Calculated properties

K3SbS4 (space group I-43m)
functional: DFT (PBEsol)
unit cell volume: 451.2 Å³
number of formula units Z: 2

VCeLaN$_4$ (space group #63)
functional: r2SCAN meta-GGA
unit cell volume (28 atoms): 372.1 Å³

C$_3$H$_{20}$N$_4$Se$_{10}$ (space group #42)
functional: HSE06+D3(BJ)
unit cell volume: 2253 Å³
number of atoms in the cell: 148
volume per atom: 15.22 Å³

In$_3$SbSe$_3$ (space group #156)
functional: r2SCAN+rVV10
unit cell volume (Z = 2): 425.2 Å³

Sn5S2Se4Te4 (space group P3m1)
functional: rev-vdW-DF2
unit cell volume: 414.4 Å³
number of formula units Z: 1
volume per atom: 27.63 Å³

InNa$_2$I$_3$ (space group #71)
functional: DFT (PBEsol)
remark: doubtful: it relaxed to a cell whose proportions differ from the given one's by over 8%
unit cell volume: 426.4 Å³
number of formula units Z: 2
volume per atom: 35.53 Å³

RuLaBa$_2$S$_6$ (space group #225)
functional: SevenNet-l3i5 (machine-learned potential)
remark: not the ground state
unit cell volume: 1059 Å³
number of formula units Z: 4

PdCo$_3$F$_{12}$ (space group #2)
functional: r2SCAN+U
unit cell volume: 193.9 Å³
number of formula units Z: 1

MnSc$_3$N (space group #167)
functional: DFT (PBEsol)
unit cell volume (hexagonal axes, 30 atoms): 490.9 Å³

InCuAg$_2$S$_4$ (space group #5)
functional: r2SCAN meta-GGA
unit cell volume: 351.1 Å³
number of atoms in the cell: 16

LiBC$_2$O$_6$ (space group #5)
functional: r2SCAN meta-GGA
unit cell volume (20 atoms): 213.2 Å³

Pd$_2$Bi$_5$Ge$_3$Sb$_5$O$_{30}$ (space group #5)
functional: r2SCAN+rVV10
unit cell volume (Z = 2): 1152 Å³

SnWBa$_4$O$_8$ (space group #123)
functional: r2SCAN meta-GGA
unit cell volume (14 atoms): 223.7 Å³

SrTiSi4N7 (space group P63mc)
functional: r2SCAN meta-GGA
unit cell volume: 282.1 Å³
number of atoms in the cell: 26

Cs2BaCdAs2 (space group P-4m2)
functional: DFT (PBEsol)
unit cell volume (6 atoms): 218.7 Å³

Ti2Ta2NbVC6 (space group Amm2)
functional: r2SCAN meta-GGA
unit cell volume (Z = 2): 253.2 Å³
volume per atom: 10.55 Å³